We ran r2SCAN on CaLaO(BO3) (space group Pnma) (T = 300 K) and found that its median speed (heat carriers) is 2.5 km/s.
We ran r2SCAN+U on norrishite (KLiMn2Si4O12) (T = 300 K) and found that its median speed (heat carriers along the worst direction) is 2.4 km/s and its median lifetime (heat carriers along the worst direction) is 11 ps.
When Sm4N2S3 (space group C2/m) (T = 600 K) is calculated with r2SCAN, the median speed (heat carriers along the best direction) is 1.9 km/s and the median lifetime (heat carriers along the best direction) is 7.7 ps.
When sodalite-type Ca4Al6O13 (T = 600 K) is calculated with r2SCAN, the median speed (heat carriers) is 3.3 km/s.
When Rb2PoSe4 (space group C2/m) (at 300 K) is calculated with r2SCAN+rVV10, the median speed (heat carriers along the worst direction) is 0.76 km/s and the median lifetime (heat carriers along the worst direction) is 6.9 ps.
When BaSn2S5 (space group Pccn) (at 300 K) is calculated with r2SCAN+rVV10, the median speed (heat carriers along the best direction) is 1.6 km/s and the median lifetime (heat carriers along the best direction) is 9.1 ps.
When SrAl4O7 (space group Pmn21) (T = 300 K) is calculated with r2SCAN, the median speed (heat carriers along the worst direction) is 1.2 km/s and the median lifetime (heat carriers along the worst direction) is 1.1 ps.
When Rb2PbTh2Te6 (space group C2/m) (T = 300 K) is calculated with r2SCAN+rVV10, the median speed (heat carriers along the worst direction) is 0.71 km/s and the median lifetime (heat carriers along the worst direction) is 15 ps.
When Ba3Si2B6O16 (space group P-1) (T = 600 K) is calculated with r2SCAN, the median speed (heat carriers along the best direction) is 2.0 km/s and the median lifetime (heat carriers along the best direction) is 2.4 ps.
We ran r2SCAN+rVV10 on CdCl2-type CdBr2 (space group R-3m) (at 300 K) and found that its median speed (heat carriers along the best direction) is 1.4 km/s and its median lifetime (heat carriers along the best direction) is 7.0 ps.
We ran r2SCAN+rVV10 on BaAu2GeSe2S2 (space group C2) (at 600 K) and found that its median speed (heat carriers along the worst direction) is 0.85 km/s and its median lifetime (heat carriers along the worst direction) is 6.3 ps.
We ran r2SCAN on Mg4P6N12Te (space group I-43m) (T = 600 K) and found that its median speed (heat carriers) is 4.0 km/s.
When SeS (space group P1) (T = 300 K) is calculated with r2SCAN+rVV10, the median speed (heat carriers along the worst direction) is 1.0 km/s and the median lifetime (heat carriers along the worst direction) is 4.1 ps.
When V3O7 (space group Pmmn) (T = 300 K) is calculated with r2SCAN+U+rVV10, the median speed (heat carriers along the best direction) is 3.1 km/s and the median lifetime (heat carriers along the best direction) is 9.1 ps.
We ran r2SCAN+rVV10 on Y2SeS2 (space group Immm) (at 300 K) and found that its median speed (heat carriers along the worst direction) is 1.9 km/s and its median lifetime (heat carriers along the worst direction) is 28 ps.
We ran r2SCAN on Al4SiO8 (space group C2/m) (T = 300 K) and found that its median speed (heat carriers along the worst direction) is 3.7 km/s and its median lifetime (heat carriers along the worst direction) is 11 ps.
When BaMgPF (space group P4/nmm) (T = 300 K) is calculated with r2SCAN, the median speed (heat carriers along the worst direction) is 2.0 km/s and the median lifetime (heat carriers along the worst direction) is 76 ps.
We ran r2SCAN on Er3BeCrS7 (space group P63) (T = 600 K) and found that its median speed (heat carriers along the worst direction) is 1.6 km/s and its median lifetime (heat carriers along the worst direction) is 5.0 ps.
When CrSnF4 (space group C2/c) (T = 300 K) is calculated with r2SCAN+U, the median speed (heat carriers along the worst direction) is 1.2 km/s and the median lifetime (heat carriers along the worst direction) is 4.2 ps.
When BaYAgSe3 (space group Cmcm) (at 300 K) is calculated with r2SCAN+rVV10, the median speed (heat carriers along the best direction) is 1.7 km/s and the median lifetime (heat carriers along the best direction) is 9.5 ps.
When In2MoSbO8 (space group Cmmm) (T = 300 K) is calculated with r2SCAN+U, the median speed (heat carriers along the worst direction) is 2.8 km/s and the median lifetime (heat carriers along the worst direction) is 13 ps.
When BaGa2Se4 (space group I422) (T = 600 K) is calculated with r2SCAN+rVV10, the median speed (heat carriers along the worst direction) is 1.2 km/s and the median lifetime (heat carriers along the worst direction) is 7.3 ps.
We ran r2SCAN+rVV10 on K2AgAuTe2 (space group P-6m2) (T = 300 K) and found that its median speed (heat carriers along the best direction) is 1.5 km/s and its median lifetime (heat carriers along the best direction) is 11 ps.
We ran r2SCAN+U+rVV10 on Ti3SeCl7 (space group P3) (at 300 K) and found that its median speed (heat carriers along the best direction) is 1.9 km/s and its median lifetime (heat carriers along the best direction) is 10 ps.
We ran r2SCAN on K2PbP4O12 (space group I-4) (T = 300 K) and found that its median speed (heat carriers) is 2.1 km/s.
We ran r2SCAN on olivine-type Mg2SiSe4 (T = 300 K) and found that its median speed (heat carriers along the worst direction) is 1.6 km/s and its median lifetime (heat carriers along the worst direction) is 13 ps.
When KMnSb (space group P4/nmm) (at 300 K) is calculated with r2SCAN+rVV10, the median speed (heat carriers along the best direction) is 1.5 km/s and the median lifetime (heat carriers along the best direction) is 14 ps.
We ran r2SCAN on Li2CdGeO4 (space group Pmn21) (T = 600 K) and found that its median speed (heat carriers along the worst direction) is 1.8 km/s and its median lifetime (heat carriers along the worst direction) is 10 ps.
When BaSrMnSe3 (space group Pnma) (T = 300 K) is calculated with r2SCAN+rVV10, the median speed (heat carriers along the worst direction) is 1.2 km/s and the median lifetime (heat carriers along the worst direction) is 7.1 ps.
We ran r2SCAN+U on BaNi3FeO8 (space group C2/m) (at 600 K) and found that its median speed (heat carriers along the worst direction) is 2.9 km/s and its median lifetime (heat carriers along the worst direction) is 12 ps.
We ran r2SCAN on PdCrO4 (space group Cmmm) (T = 300 K) and found that its median speed (heat carriers along the best direction) is 3.6 km/s and its median lifetime (heat carriers along the best direction) is 9.3 ps.
We ran r2SCAN on B3AsO6 (space group C2) (T = 300 K) and found that its median speed (heat carriers along the best direction) is 3.8 km/s and its median lifetime (heat carriers along the best direction) is 2.2 ps.